Q: What does r2SCAN meta-GGA give for TaZn2 (P6_3/mmc)?
A: The rms displacement at 298 K (Ta, c) is 0.057 Å, the rms displacement at 298 K (Ta, perpendicular to c) is 0.058 Å, the rms displacement at 298 K (Zn, c) is 0.072 Å and the rms displacement at 298 K (Zn, perpendicular to c) is 0.071 Å.

Q: What does PET-OMat-S (machine-learned potential) give for AlB2-type VB2 (P6/mmm) ((0001)-plane biaxial strain: -1.6%) (remark: without LO-TO splitting)?
A: The highest zone-center phonon is 974 cm⁻¹.

Task: estimate the r2SCAN meta-GGA result for Ba2NiCuN (P4/mmm).
Answer: interband ε2 (0.5 eV) 29, interband ε2 (0.75 eV) 20, interband ε2 (1 eV) 19, interband ε2 (1.25 eV) 13, interband ε2 (1.5 eV) 7.8 and interband ε2 (2 eV) 8.9

Task: estimate the HSE06 hybrid DFT result for La3MgAlS7 (P6_3).
Answer: computed band gap 3.36 eV

Q: What does r2SCAN+rVV10 give for Fr2Li2HfTe4 (C222)?
A: The computed least direct gap is 2.32 eV, the computed band gap with spin-orbit coupling is 2.15 eV and the computed least direct gap with spin-orbit coupling is 2.28 eV.

Task: estimate the r2SCAN meta-GGA result for Ca4Cu2Al3 (C2/m).
Answer: field gradient Vzz (Cu) -2.81 ×10²¹ V/m², field gradient's asymmetry (Cu) 0.96, quadrupole coupling size (Cu) 15.0 MHz and highest NQR line (Cu) 8.55 MHz

Task: estimate the r2SCAN+rVV10 result for RbScSe2 (P6_3/mmc).
Answer: electron density of states mass 1.8 m_e, effective density of conduction states at 300 K 6e+19 per cm³, distance to the next conduction band 0.14 eV, hole mass 0.70 m_e, hole density of states mass 2.5 m_e and effective density of valence states at 300 K 1e+20 per cm³

Task: estimate the r2SCAN meta-GGA result for Ca2Ir2InSn3 (Cm).
Answer: formation energy -0.62 eV per atom

Task: estimate the r2SCAN meta-GGA result for La3Pt8Au (R3m).
Answer: shear modulus 57.1 GPa, Young's modulus 152 GPa, Poisson ratio 0.33, density 15.5 g/cm³, hydrostatic bulk modulus 153 GPa and universal anisotropy index 0.25

Q: What does r2SCAN meta-GGA give for Hf3PbO (Cmcm)?
A: The volume is 18.1 Å³ per atom.

Task: estimate the r2SCAN meta-GGA result for Ir2CrAl (P4/mmm).
Answer: absorption of a small sphere in water (400 to 700 nm) 8.6 μm²/μm³ and absorption of a small sphere in water (700 to 1350 nm) 4.3 μm²/μm³

Q: What does r2SCAN meta-GGA give for Y2FePtC (P4/mmm)?
A: The states at the Fermi level is 0.50 per eV per atom.

Task: estimate the r2SCAN+rVV10 result for Y4P3 (R-3m).
Answer: formation energy -1.59 eV per atom

Task: estimate the r2SCAN+rVV10 result for C18H14N2 (P2_1).
Answer: hole mass (along c) 5.8 m_e and hole mass (along b) 17 m_e

Task: estimate the r2SCAN+rVV10 result for Ge5Te6 (R-3m).
Answer: states at the Fermi level 0.50 per eV per atom

Q: What does r2SCAN with HSE06 band edges give for F on Se's site in CdGa4As4Se (R3m) (in the growth that favours it most) (remark: further charges may be stable)?
A: The formation energy with Fermi level in mid gap is 0.51 eV.